compound & space group & method & result \\
\hline
ordered Na0.5Li0.5S & P63/mmc & r²SCAN & volume of the conventional unit cell 155.4 Å³; number of atoms in the cell 8 \\
ScGaHfO5 & P-1 & r2SCAN+rVV10 & unit-cell volume (32 atoms) 350.1 Å³ \\
LaAg2Sn2 & I4/mmm & SevenNet-l3i5 (machine-learned potential) & unit-cell volume 252.5 Å³; number of formula units Z 2 \\
MgHg2Se2S & P1 & N12 & cell volume 322.1 Å³; number of formula units Z 2; volume per atom 26.85 Å³ \\
CdZnGa4O8 & F-43m & RPBE & unit cell volume 662.5 Å³; number of formula units Z 4 \\
Sr4Te3 & R-3m & r2SCAN+D3(BJ)-ATM & unit-cell volume (hexagonal axes, Z = 3) 856.2 Å³; volume per atom 40.77 Å³ \\
Mg4Se3S & P-43m & r2SCAN+rVV10 & volume of the conventional unit cell (8 atoms) 200.2 Å³ \\
Hf5PbSnB8 & P-6m2 & r²SCAN & unit cell volume 765.6 Å³; number of atoms in the cell 60 \\
CeRu2Si2 & I4/mmm & GGA-PBEsol & cell volume V (Z = 2) 165.7 Å³ \\
ScCo2Sn & P4/mmm & HSE & conventional cell volume 61.51 Å³; number of formula units Z 1 \\
LuNi4As2 & P42/mnm & r²SCAN & cell volume (Z = 2) 189.4 Å³ \\
ordered Sn0.5Ge0.5 & R3m & GGA-PBEsol & unit cell volume (hexagonal axes, 30 atoms) 860.9 Å³; volume per atom 28.70 Å³ \\
Mg4CdHgSn2Se8 & Pm & GGA-PBEsol & conventional cell volume 442.0 Å³; number of formula units Z 1 \\
K3CrO4 & I-42m & r2SCAN+U & unit cell volume 291.0 Å³; number of formula units Z 2 \\
ScZr2Al6 & P6/mmm & PET-OMat-S (machine-learned potential) & unit cell volume (Z = 1) 163.8 Å³ \\
PaPbSb & P4/nmm & r2SCAN+rVV10 & unit cell volume 166.6 Å³; number of formula units Z 2 \\
ScRhAu2 & I-4m2 & r²SCAN & cell volume V 133.8 Å³; number of formula units Z 2 \\
YCuSi & Cmcm & HSE & cell volume V 224.1 Å³; number of atoms in the cell 12; volume per atom 18.68 Å³ \\
VCr8 & I4/mmm & r²SCAN & cell volume V 232.9 Å³; number of formula units Z 2 \\
Sc2PdIn & Fm-3m & r²SCAN & cell volume (16 atoms) 322.9 Å³ \\
TiSnS3Se & Pm & rev-vdW-DF2 & unit cell volume (12 atoms) 268.5 Å³; volume per atom 22.37 Å³ \\
PaTe5 & Cmcm & r2SCAN+rVV10 & unit-cell volume (24 atoms) 887.3 Å³ \\
Nb2C & P-3m1 & r²SCAN & conventional cell volume 42.37 Å³; number of atoms in the cell 3 \\
Ag4Y3SbO4S4 & I4mm & GGA-PBEsol & cell volume V (32 atoms) 523.3 Å³ \\